Simulation summary

ordered SnS₀.₄Te₀.₆ (space group C2/m), constrained to the Ge₅S₂Te₃ lattice by r2SCAN => min. optical phonon freq. at Γ (imag. as negative) -25.02 cm^-1
TaTi2SiC4 (space group P3m1), -2.4% uniaxial strain along [0001], other dimensions held by OFR2 => DOS near E_F (about ±0.2 eV) 0.260 states/eV per atom, elastic strain energy 7.285 meV atom⁻¹, uniaxial stress (+ tensile, − compressive) -7.122 GPa
Mo2Cr2C3 (space group C2/m), -0.75% uniaxial strain along [010] by PBEsol => volume per atom 10.3 Å3/atom
RhCu₆Zn (space group P6̄m2) by r2SCAN => ε″ (interband, 0.5 eV) 103, ε″ (interband, 0.75 eV) 64, ε″ (interband, 1 eV) 54, ε″ (interband, 1.25 eV) 41, ε″ (interband, 1.5 eV) 30, ε″ (interband, 2 eV) 18